Compound; Symmetry; Theory; Result
cubic Au₄PdSr; F4̄3m; r2SCAN meta-GGA; "wavelength of the dip in R(λ) 460 nm; dip reflectance 48 %"
cubic ordered NaTa₀.₇₅Nb₀.₂₅O₃; Im3̄m; GGA-PBEsol; "wavenumber of the lowest-lying optical phonon at the Brillouin zone centre (negative if imaginary) -119.4 cm⁻¹; mean clamped-ion dielectric constant 5.414; n_avg (long-wavelength limit, mean over directions) 2.327; birefringence n_∥ − n_⊥ relative to the optic axis 0.000"